DFT results

Compound  Symmetry  Theory  Remark  Result
Zr4Al5  I4/mmm  DFT-r2SCAN  -  cell volume (18 atoms) 341.8 Å³; volume per atom 18.99 Å³
LiV₃Au₂H₄  P4/mmm  DFT-r2SCAN  -  unit cell volume 101.2 Å³; number of atoms in the cell 10
GaNH₂  R3m  PBEsol+D3  -  unit cell volume (hexagonal axes, Z = 3) 117.0 Å³
PtTe₄  C2/m  r2SCAN+rVV10  -  unit cell volume (10 atoms) 266.4 Å³; volume per atom 26.64 Å³
Zr₂N₂O  I4/mmm  DFT-PBEsol  doubtful: two programs disagree under PBEsol  volume of the unit cell (Z = 2) 175.6 Å³
Mg(H₂SO₄)₂(HSO₄)₂  P2₁/c  r2SCAN+rVV10  -  unit-cell volume (Z = 2) 571.9 Å³
rocksalt TiC  Fm-3m  DFT-r2SCAN  -  unit cell volume (8 atoms) 81.06 Å³
Ba2AlSbO6  P4/mmm  r2SCAN+D3(BJ)-ATM  -  unit-cell volume (10 atoms) 127.5 Å³
Ti5O2  C2/c  r2SCAN+rVV10  -  conventional cell volume 359.5 Å³; number of formula units Z 4
PN  C2/m  DFT (LDA)  doubtful: it relaxed to a cell whose proportions differ from the given one's by over 8%  unit cell volume 142.0 Å³; number of formula units Z 4
MgNi6Sb  Pmm2  DFT-r2SCAN  -  conventional cell volume 97.44 Å³; number of atoms in the cell 8; volume per atom 12.18 Å³
GaVO₄  I-4  BLYP  -  volume of the conventional unit cell 243.5 Å³; number of formula units Z 2
Li₄AgI₅  R-3m  PET-MAD-S 1.6 (machine-learned potential)  -  volume of the conventional unit cell (hexagonal axes) 819.4 Å³; number of formula units Z 3; volume per atom 27.31 Å³
NiCoAl  Cmcm  PET-OMat-S (machine-learned potential)  -  unit-cell volume 139.6 Å³; number of formula units Z 4; volume per atom 11.64 Å³
Sc₃TaO  Pm-3m  DFT-r2SCAN  -  cell volume V 86.33 Å³; number of formula units Z 1; volume per atom 17.27 Å³
Ti₂Ge₃N  P6₃/mmc  DFT-PBEsol  -  conventional cell volume 175.8 Å³; number of formula units Z 2
NbBGe₂  R3m  DFT-PBEsol  -  unit cell volume (hexagonal axes) 180.6 Å³; number of atoms in the cell 12
TiCoNi₂Si₂  Pmc2₁  PET-OMat-S (machine-learned potential)  -  conventional cell volume (Z = 2) 147.1 Å³; volume per atom 12.26 Å³
Pb₄As₃  R-3m  r2SCAN+rVV10  -  conventional cell volume (hexagonal axes) 589.5 Å³; number of atoms in the cell 21
LiAcTc₂O₆  R-3  DFT-r2SCAN  -  volume of the unit cell (hexagonal axes, Z = 6) 720.6 Å³; volume per atom 12.01 Å³
Na₂PbClF₆  Fm-3m  PET-MAD-S 1.6 (machine-learned potential)  -  unit cell volume (40 atoms) 846.4 Å³; volume per atom 21.16 Å³
Ti₃MoAl₂  Cmmm  DFT-r2SCAN  -  cell volume V 383.6 Å³; number of formula units Z 4
Sc₃GaAl₂N₆  Amm2  DFT-r2SCAN  -  conventional cell volume (Z = 2) 284.8 Å³
Mg₅Rh₆Si  Cmmm  DFT-r2SCAN  -  volume of the unit cell (24 atoms) 340.7 Å³